First-principles data

Task: estimate the LDA result for Sn3Se4Te2 (P-3m1) (remark: doubtful: it relaxed to a cell whose proportions differ from the given one's by over 8%).
Answer: unit-cell volume (Z = 1) 231.9 Å³

Task: estimate the r²SCAN result for orthorhombic intermetallic BaTiBi2 (Cmcm, #63).
Answer: unit-cell volume (Z = 4) 543.1 Å³ and volume per atom 33.95 Å³

Q: What does r²SCAN give for orthorhombic intermetallic LuNi (Cmcm, #63)?
A: The unit-cell volume (8 atoms) is 147.4 Å³.

Task: estimate the GGA-PBEsol result for hexagonal zirconium niobium carbide (ZrNb2C) (P6_3/mmc, #194).
Answer: unit-cell volume 127.7 Å³ and number of formula units Z 2

Task: estimate the GGA-PBEsol result for cubic intermetallic LiZrPdAl (F-43m, #216).
Answer: unit-cell volume (16 atoms) 250.0 Å³

Task: estimate the GGA-PBEsol result for rhombohedral niobium vanadium carbide (Nb4VC5) (R-3m, #166).
Answer: unit-cell volume (hexagonal axes, 30 atoms) 317.0 Å³

Q: What does r²SCAN+rVV10 give for hexagonal tantalum tungsten arsenide (TaW2As3) (P-6m2, #187)?
A: The unit-cell volume is 98.46 Å³, the number of atoms in the cell is 6 and the volume per atom is 16.41 Å³.

Q: What does r²SCAN give for tetragonal molybdenum carbide (Mo4C3) (I4/mmm, #139)?
A: The unit-cell volume (Z = 2) is 158.8 Å³ and the volume per atom is 11.34 Å³.

Q: What does r²SCAN give for orthorhombic Ba(CN)2 (Pnma, #62)?
A: The unit-cell volume is 380.2 Å³, the number of formula units Z is 4 and the volume per atom is 19.01 Å³.

Task: estimate the RPBE result for hexagonal lutetium cobalt boride (LuCo3B2) (P6/mmm, #191).
Answer: unit-cell volume 65.28 Å³, number of formula units Z 1 and volume per atom 10.88 Å³

Task: estimate the r²SCAN result for tetragonal Na(O2)2 (P4/mbm, #127).
Answer: unit-cell volume 127.9 Å³ and number of atoms in the cell 10

Q: What does r²SCAN+rVV10 give for orthorhombic LaPSe (Pnma, #62)?
A: The unit-cell volume is 594.7 Å³ and the number of formula units Z is 8.